Computed values

Formula; Symmetry; Theory; Remark; Result
SnCl2F2; P2/c, #13; rev-vdW-DF2; -; total magnetic moment 0.00 μB per formula unit
ZrNb3V7Mo; R3m; DFT-r2SCAN; -; total magnetic moment 0.70 μB/formula unit
EuCuP2O7; P-1, #2; DFT-r2SCAN; -; total spin moment 6.00 μB per formula unit
MnIn24Si23O72; P312, #149; DFT-r2SCAN; the magnetic order is undecided; magnetic moment 3.00 μB/formula unit